Computed values

With r²SCAN, we obtain for a (11-1)-oriented surface of Ta2NbC2 (space group C2/c) an electron work function of 3.61 eV.
With r2SCAN+SOC, we obtain for YbHgSn (space group P6_3mc) (remark: The undoped crystal's own electrons and holes change the coefficient by 10 μV/K or more up to 10²¹ per cm³ at 300 K, up to 10²¹ at 600 K and up to 10²¹ at 900 K, and the second set's often at heavier doping and lower temperature too. Those values, of which some even have their sign reversed, hang on the overlap, and on giving electrons and holes the same relaxation time. r2SCAN can close a real gap) an undoped electrical conductivity over relaxation time along the a axis at 300 K of 98 ×10¹⁸ per Ω m s, an undoped electrical conductivity over relaxation time along the a axis at 600 K of 150 ×10¹⁸ per Ω m s, an undoped electrical conductivity over relaxation time along the a axis at 900 K of 200 ×10¹⁸ per Ω m s, an intrinsic electrical conductivity in the c direction divided by the relaxation time at 300 K of 33 ×10¹⁸ per Ω m s, an intrinsic electrical conductivity in the c direction divided by the relaxation time at 600 K of 49 ×10¹⁸ per Ω m s and an intrinsic electrical conductivity in the c direction divided by the relaxation time at 900 K of 70 ×10¹⁸ per Ω m s.
With r2SCAN+U, we obtain for K2MnNb6Cl18 (space group R-3) a √⟨u²⟩ per Cartesian component for K at 298 K of 0.222 Å, a √⟨u²⟩ per Cartesian component for Mn at 298 K of 0.113 Å, a √⟨u²⟩ per Cartesian component for Nb at 298 K of 0.088 Å and a √⟨u²⟩ per Cartesian component for Cl at 298 K of 0.118 Å.
With r²SCAN, we obtain for Sc2SSe2 (space group Immm) (+1.5% biaxial strain in the (001) plane) an a-axis length of 3.794 Å, a cell length b of 5.484 Å, a lattice parameter c of 11.42 Å, a mass density of 3.913 g/cc, an average nearest-neighbour interatomic distance of 2.642 Å and a shortest bond length from S to its first coordination sphere of 2.617 Å.